Crystal; Symmetry; Case; Method; Result
1T-ZrS2; P-3m1; Zr 3d core level, reference: zirconium, in space group 194; DFT-r2SCAN; "core-electron binding energy (CEBE) measured from the VB top 180.32 eV; XPS binding energy shift 1.52 eV; initial-state shift 0.45 eV; screening correction to the initial-state core-level shift 1.07 eV"
YVO4; I41/amd; V 2p3/2 core level; DFT-HSE06; core-electron binding energy (CEBE) measured from the VB top 514.00 eV
scheelite SrWO4; I41/a; W 4f7/2 core level; DFT-HSE06; core-electron binding energy (CEBE) measured from the VB top 31.89 eV
monoclinic ordered Hg0.5Cd0.5O; C2/m; Cd(3d) photoemission peak, reference: cadmium, in space group 194; DFT-r2SCAN; "core-electron binding energy (CEBE) measured from the VB top 403.00 eV; XPS binding energy shift -2.20 eV; initial-state shift -3.89 eV; screening correction to the initial-state core-level shift 1.68 eV"